{"formula": "Mg3SeS2", "sg": "P-3m1", "case": "wavelength: 213, thickness: 1200, diameter: 40, bias: 3, gap: HSE06, bands: semilocal", "xc": "a photodiode's simulation (drift-diffusion, with HSE06's gap and AMSET on r2SCAN's bands)", "photodiode bandwidth [GHz]": 9.83, "quantum efficiency at 213 nm [%]": 100, "bandwidth-efficiency product [GHz]": 9.83, "saturation current density [A/cm²]": 1144.3}
{"formula": "rock-salt BaTe", "sg": "Fm-3m", "case": "wavelength: 248, thickness: 2000, diameter: 80, bias: 5, gap: HSE06, bands: semilocal, electron mobility: 30, permittivity: 13", "xc": "a photodiode's simulation (drift-diffusion from r2SCAN and HSE06, with an input set by hand)", "remark": "with an input set by hand", "photodiode bandwidth [GHz]": 1.95, "quantum efficiency at 248 nm [%]": 100, "bandwidth-efficiency product [GHz]": 1.95, "saturation current density [A/cm²]": 145.9}